DFT results

Calculations on a (11-20)-oriented surface of SnMgF6 (space group R-3, rhombohedral) (thickness t = 13.3 Å) with hybrid DFT (HSE06) yield a mean nearest-neighbour (NN) spacing of 1.952 Å, a separation of the film's two opposite outermost atomic planes of 13.19 Å and a min. internuclear distance of 1.891 Å.
With DFT (r2SCAN), we obtain for Al3Zr3Si2C4 (space group P-3m1, trigonal) (at the lattice parameters of Ti3Al3Si2C4) a mean nearest-neighbour (NN) spacing of 2.183 Å and an average distance from the Zr site to its first coordination shell of 2.201 Å.